Simulation summary

Task: estimate the HSE06 + SOC result for In0.6875Ga0.3125As0.875Sb0.125/Al0.25Ga0.75Sb on InAs(001).
Answer: CBO (Al₀.₂₅Ga₀.₇₅Sb − In₀.₆₈₇₅Ga₀.₃₁₂₅As₀.₈₇₅Sb₀.₁₂₅) 1.059 eV and calculated band gap E_g of Al₀.₂₅Ga₀.₇₅Sb 0.898 eV